[r²SCAN+rVV10] Ba2OS (R-3m): conduction-band effective mass = 0.48 m0
[r²SCAN+rVV10] orthorhombic ScOBr (Pmmn, No. 59), 300 K: phonon frequency at which cumulative κ_lat reaches 50% of the total = 111 cm⁻¹, phonon frequency at which cumulative κ_lat reaches 90% of the total = 419 cm⁻¹
[r²SCAN+rVV10] monoclinic MnSrCsS4 (P2_1/m, No. 11): hole effective mass along the a axis = 0.82 m0, b-axis hole mass mh,b = 1.3 m0, hole effective mass mh* normal to the (001) plane = 8.8 m0
[r²SCAN + spin-orbit coupling] tetragonal NiCo2Zr (P4/mmm, No. 123): orbital moment μL of Co for spins parallel to the c axis = 0.062 Bohr magnetons, orbital magnetic moment of cobalt with spins along the a axis = 0.051 Bohr magnetons, orbital magnetic moment of nickel with spins along the a axis = 0.006 Bohr magnetons
[r²SCAN+rVV10 and r²SCAN] hexagonal AlSe (P6_3mc, No. 186): single-crystal elastic constant C11 = 100 GPa, single-crystal elastic constant C12 = 27.6 GPa, single-crystal elastic constant C13 = 9.2 GPa, single-crystal elastic constant C33 = 32.7 GPa, single-crystal elastic constant C44 = 8.1 GPa
[HSE06 + spin-orbit coupling] Al0.375Ga0.625As0.875Sb0.125/GaAs0.8125Sb0.1875 on InP(001): CBM of GaAs0.8125Sb0.1875 relative to Al0.375Ga0.625As0.875Sb0.125 = -0.334 eV, VBM of Al0.375Ga0.625As0.875Sb0.125 relative to GaAs0.8125Sb0.1875 = -0.199 eV, theoretical bandgap of Al0.375Ga0.625As0.875Sb0.125 = 1.123 eV, theoretical bandgap of GaAs0.8125Sb0.1875 = 0.590 eV
[r²SCAN+rVV10] monoclinic Cu2Sb2S5 (C2/m, No. 12): Fermi-level density of states = 0.55 per eV per atom
[r²SCAN+rVV10 with HSE06 band edges] Ba2SrAs4 (Fdd2), C on As's site, site 16b at 0.08 0 0.01, in the growth that favours it most: defect formation energy at mid-gap = 3.22 eV